First-principles data

We ran PBEsol on WMoCSi [P3m1] and found that its bulk modulus K is 287 GPa.